Simulation summary

PBEsol predicts that BaZnPbGa₂ (space group Imm2) has a cell volume V of 243.3 Å³ and a number of atoms in the cell of 10.